Simulation summary

Task: estimate the MACE-MPA-0+D3(BJ) (machine-learned potential) result for monoclinic BiSbS3 (space group C2/m, #12).
Answer: conventional cell volume 488.4 Å³ and number of formula units Z 4

Task: estimate the r2SCAN+D3(BJ) result for VTiS3Se (space group P3m1).
Answer: unit cell volume 113.7 Å³ and number of atoms in the cell 6

Q: What does r2SCAN meta-GGA give for tetragonal Mg2NiRh intermetallic (space group P4/mmm, #123)?
A: The volume of the unit cell (Z = 1) is 56.84 Å³.

Q: What does rVV10 give for NiCo2Al3 (space group P4/mmm)?
A: The volume of the conventional unit cell is 71.25 Å³, the number of formula units Z is 1 and the volume per atom is 11.88 Å³.

Q: What does r2SCAN meta-GGA give for monoclinic Pb5SSe3Te (space group Cm, #8)?
A: The unit cell volume is 598.1 Å³ and the number of formula units Z is 2.

Q: What does PET-OMat-S (machine-learned potential) give for orthorhombic AgInSSe (space group I212121, #24)?
A: The cell volume V is 431.9 Å³ and the number of atoms in the cell is 16.

Q: What does MS2 give for MoAs (space group I41md)?
A: The cell volume V is 127.4 Å³ and the number of atoms in the cell is 8.

Task: estimate the HSE06+D3 result for trigonal zirconium titanium tin selenide Zr2TiSn2Se10 (space group P3m1, #156).
Answer: unit cell volume (Z = 1) 383.2 Å³